| Compound | Symmetry | Theory | Result | measured |
|---|---|---|---|---|
| BaMgB2O5 | C2 | r²SCAN shifted to the HSE06 gap | n (λ = 589 nm, E at 39° to c) 1.60; refractive index at 589 nm for light polarized along b 1.66; n(589 nm) at 31° from the a axis 1.67 | - |
| K2RaSnPo4 | I-42m | r²SCAN shifted to the HSE06 gap + SOC | no(589 nm) 2.20; refractive index nc at 589 nm 2.32 | - |
| TlCd3(CO3)4 | R32 | r²SCAN shifted to the HSE06 gap | no(589 nm) 1.94; refractive index nc at 589 nm 1.74 | - |
| PdTeBr2 | P-1 | r²SCAN+rVV10 shifted to the HSE06 gap | 589 nm refractive index along an indicatrix axis inclined at 29° to b 4.01; n(589 nm) at 34° from the a axis 4.20; n(589 nm) at 59° from the a axis 5.25 | - |
| GdAcV2O8 | I-4m2 | r²SCAN shifted to the HSE06 gap | no(589 nm) 2.00; refractive index nc at 589 nm 2.17 | - |
| Na2MnNp2S6 | C2/m | r²SCAN shifted to the HSE06 gap | refractive index n for 589 nm light polarised normal to (001) 2.27; 589 nm refractive index along an indicatrix axis inclined at 45° to b 2.86; n(589 nm) at 45° from the a axis 3.42 | - |
| BiGeSbO6 | P312 | r²SCAN shifted to the HSE06 gap + SOC | no(589 nm) 2.21; refractive index nc at 589 nm 2.23 | - |
| Rb2Ca2AsP | P4mm | r²SCAN+rVV10 shifted to the HSE06 gap | no(589 nm) 2.63; refractive index nc at 589 nm 2.62 | - |
| Sr2MnMoO6 | I4/m | r²SCAN+U shifted to the HSE06 gap | no(589 nm) 2.69; refractive index nc at 589 nm 2.46 | - |
| CsLiVCl6 | P312 | r²SCAN+U+rVV10 shifted to the HSE06 gap | no(589 nm) 1.92; refractive index nc at 589 nm 1.89 | - |
| BaTeS2 | Imm2 | r²SCAN+rVV10 shifted to the HSE06 gap | refractive index for 589 nm light polarised parallel to the a-axis 2.55; refractive index at 589 nm for light polarized along b 2.90; refractive index nc at 589 nm 2.60 | - |
| BiCoVO5 | P-1 | r²SCAN+U shifted to the HSE06 gap | 589 nm refractive index along an indicatrix axis inclined at 33° to b 2.28; n (λ = 589 nm, E at 44° to c) 2.29; n(589 nm) at 43° from the a axis 2.34 | - |
| Tb4OsCl4 | C2/c | r²SCAN+rVV10 shifted to the HSE06 gap | refractive index at 589 nm for light polarized along b 3.17; n (λ = 589 nm, E nearly ⊥ bc) 3.24; n (λ = 589 nm, E at 7° to c) 4.05 | - |
| Sr2ZnSnS5 | Cmc21 | r²SCAN shifted to the HSE06 gap | refractive index for 589 nm light polarised parallel to the a-axis 2.63; refractive index at 589 nm for light polarized along b 2.63; refractive index nc at 589 nm 2.55 | - |
| C13H9BF2N2O | Cc | r²SCAN+rVV10 shifted to the HSE06 gap | n (λ = 589 nm, E at 28° to c) 1.63; n(589 nm) at 49° from the a axis 2.75; refractive index at 589 nm for light polarized along b 2.83 | - |
| Ag3GeF9 | C2/c | r²SCAN shifted to the HSE06 gap | n (λ = 589 nm, E at 30° to c) 0.62; refractive index at 589 nm for light polarized along b 1.39; n(589 nm) at 39° from the a axis 1.95 | - |
| Na2Mn2Se3 | C2/c | r²SCAN shifted to the HSE06 gap | refractive index for 589 nm light polarised parallel to the a-axis 2.34; refractive index n for 589 nm light polarised normal to (001) 2.37; refractive index at 589 nm for light polarized along b 2.41 | - |
| V2OF5 | C2 | r²SCAN+U shifted to the HSE06 gap | n (λ = 589 nm, E at 34° to c) 1.71; refractive index at 589 nm for light polarized along b 1.99; n(589 nm) at 53° from the a axis 2.12 | - |
| NaLiPuBr6 | P-31c | r²SCAN+rVV10 shifted to the HSE06 gap | no(589 nm) 2.11; refractive index nc at 589 nm 2.29 | - |
| SrPtNpO6 | P-31c | r²SCAN shifted to the HSE06 gap | no(589 nm) 2.41; refractive index nc at 589 nm 2.10 | - |
| Swarts reagent (SbF3) | Ama2 | r²SCAN shifted to the HSE06 gap + SOC | refractive index for 589 nm light polarised parallel to the a-axis 1.77; refractive index at 589 nm for light polarized along b 1.70; refractive index nc at 589 nm 1.72 | refractive index 1.574 (at 589 nm, least principal value), refractive index 1.667 (at 589 nm, greatest principal value) |
| Na3LiNp2Se6 | C2/m | r²SCAN+rVV10 shifted to the HSE06 gap | refractive index n for 589 nm light polarised normal to (001) 2.45; 589 nm refractive index along an indicatrix axis inclined at 22° to b 2.71; n(589 nm) at 22° from the a axis 2.76 | - |
| Rb5CoO2Se | P4/mmm | r²SCAN+rVV10 shifted to the HSE06 gap | no(589 nm) 2.13; refractive index nc at 589 nm 1.82 | - |
| K2U3O8(TeO3)2 | P-1 | r²SCAN shifted to the HSE06 gap + SOC | n (λ = 589 nm, E at 10° to c) 1.87; n(589 nm) at 44° from the a axis 1.96; 589 nm refractive index along an indicatrix axis inclined at 31° to b 2.00 | - |
| barium selenite (BaSeO3) | R3c | r²SCAN shifted to the HSE06 gap | no(589 nm) 2.00; refractive index nc at 589 nm 1.85 | - |
| Cs2AmO2Cl4 | C2/m | r²SCAN+rVV10 shifted to the HSE06 gap | n (λ = 589 nm, E at 39° to c) 1.79; n(589 nm) at 48° from the a axis 1.84; refractive index at 589 nm for light polarized along b 1.89 | - |
| Nb2CoIrGe2 | Pm | r²SCAN shifted to the HSE06 gap | refractive index at 589 nm for light polarized along b 5.43; n (λ = 589 nm, E at 30° to c) 5.46; n(589 nm) at 40° from the a axis 5.51 | - |
| ZnHfCl6 | P-31c | r²SCAN+rVV10 shifted to the HSE06 gap | no(589 nm) 1.94; refractive index nc at 589 nm 1.89 | - |
| RbCu(CO3)2 | R-3 | r²SCAN shifted to the HSE06 gap | no(589 nm) 4.85; refractive index nc at 589 nm 2.80 | - |
| La3ScS6 | Pnnm | r²SCAN shifted to the HSE06 gap | refractive index for 589 nm light polarised parallel to the a-axis 2.84; refractive index at 589 nm for light polarized along b 2.88; refractive index nc at 589 nm 2.85 | - |
| CsZnCrTe3 | P21/m | r²SCAN+rVV10 shifted to the HSE06 gap | refractive index at 589 nm for light polarized along b 2.66; n (λ = 589 nm, E at 14° to c) 2.98; n(589 nm) at 38° from the a axis 3.34 | - |
| MgIn2N2 | R-3m | r²SCAN shifted to the HSE06 gap | no(589 nm) 2.96; refractive index nc at 589 nm 3.25 | - |